Computed values

| formula | symmetry | functional | result |
|---|---|---|---|
| Ba2PdO3 | Immm | r2SCANh | volume of the unit cell 208.8 Å³; number of formula units Z 2; volume per atom 17.40 Å³ |
| NaAuGe | Imm2 | DFT (r2SCAN) | volume of the unit cell (12 atoms) 240.8 Å³ |